Calculated properties

MnFeCoIr [F-43m] was studied in r²SCAN, where its total spin moment equals 9.0 μB/formula unit.